Simulation summary

| Formula | Method | DMFT luminous transmittance of a 10 nm thick metallic film [%] | PM-phase bandgap E<sub>g</sub> in the DMFT calculation of optical spectra [eV] | Ratio of DMFT to DFT optical spectral weight up to 0.5 eV [%] | Optical absorption coefficient α at λ = 5000 nm (DMFT) [per μm] | DMFT-calculated reflectivity R at λ = 5000 nm [%] | Share of incident solar energy absorbed by a flat surface in DMFT [%] | measured |
|---|---|---|---|---|---|---|---|---|
| alpha′-CoFe | r²SCAN+DMFT at 600 K with a fixed double counting | 20 | 0.0 | 54 | 34.6 | 87 | 28.1 | CoFe (phase not stated): band gap = 0 eV (metallic, no gap) |